Calculated properties

NiSiF6 (space group R-3) was studied in r2SCAN+U, where its per-atom electron population of the occupied Ni(3d) states equals 8.1, its Ni 3d-band center vs. VBM (occupied states) equals -1.48 eV, its per-atom electron population of the occupied Si(3p) states equals 0.6, its Si 3p-band center vs. VBM (occupied states) equals -5.40 eV, its per-atom electron population of the occupied F(2p) states equals 5.7 and its F 2p-band center vs. VBM (occupied states) equals -3.13 eV.
tetragonal Ca2EuSbBr3 (space group P4/mmm) was studied in r2SCAN+rVV10, where its per-atom electron population of the occupied Sb(5p) states equals 4.7, its Sb 5p-band center vs. VBM (occupied states) equals -2.29 eV, its per-atom electron population of the occupied Br(4p) states equals 5.6 and its Br 4p-band center vs. VBM (occupied states) equals -5.12 eV.
cubic Pt4Sn12Bi intermetallic (space group Im-3) was studied in r2SCAN, where its per-atom electron population of the occupied Pt(5d) states equals 9.0, its EF-referenced center of mass of the occupied Pt 5d partial DOS equals -3.74 eV, its per-atom electron population of the occupied Sn(5s) states equals 1.6, its EF-referenced center of mass of the occupied Sn 5s partial DOS equals -7.00 eV, its per-atom electron population of the occupied Sn(5p) states equals 2.4 and its EF-referenced center of mass of the occupied Sn 5p partial DOS equals -3.01 eV.
monoclinic sodium ytterbium tantalum oxide (Na3YbTa4O12) (space group Pm) was studied in r2SCAN, where its per-atom electron population of the occupied O(2p) states equals 5.0 and its EF-referenced center of mass of the occupied O 2p partial DOS equals -6.13 eV.
Within r2SCAN+rVV10, orthorhombic Rb2NaScBi2 intermetallic (space group Ibam) is found to have a per-atom electron population of the occupied Bi(6p) states of 4.4 and a Bi 6p-band center vs. VBM (occupied states) of -1.20 eV.
Within r2SCAN, tetragonal ordered Hf2Ge0.5Si0.5 (space group I422) is found to have a per-atom electron population of the occupied Hf(5d) states of 3.1, an EF-referenced center of mass of the occupied Hf 5d partial DOS of -1.70 eV, a per-atom electron population of the occupied Ge(4s) states of 1.2, an EF-referenced center of mass of the occupied Ge 4s partial DOS of -9.29 eV, a per-atom electron population of the occupied Ge(4p) states of 3.0 and an EF-referenced center of mass of the occupied Ge 4p partial DOS of -3.42 eV.
monoclinic AgICl (space group C2/m) was studied in r2SCAN+rVV10, where its per-atom electron population of the occupied Ag(4d) states equals 9.7, its EF-referenced center of mass of the occupied Ag 4d partial DOS equals -3.52 eV, its per-atom electron population of the occupied I(5p) states equals 5.1, its EF-referenced center of mass of the occupied I 5p partial DOS equals -2.63 eV, its per-atom electron population of the occupied Cl(3p) states equals 5.6 and its EF-referenced center of mass of the occupied Cl 3p partial DOS equals -2.88 eV.
Within r2SCAN+rVV10, C4H32Ca3O26P2 (space group P-1) is found to have a per-atom electron population of the occupied O(2p) states of 5.0 and an O 2p-band center vs. VBM (occupied states) of -3.28 eV.